{"compound": "amorphous Si71Ca29 oxide", "method": "r²SCAN+rVV10", "remark": "a learned potential made the glass", "harmonic heat capacity (100 K) [J/(g K)]": 0.287, "harmonic heat capacity (150 K) [J/(g K)]": 0.437, "harmonic heat capacity (200 K) [J/(g K)]": 0.558, "harmonic heat capacity (250 K) [J/(g K)]": 0.655, "harmonic heat capacity (300 K) [J/(g K)]": 0.734, "harmonic heat capacity (400 K) [J/(g K)]": 0.852}